{"formula": "Rb₄NaCd₃F₁₂", "sg": "#229", "xc": "DFT (r2SCAN)", "volume [Å³ per atom]": 16.9}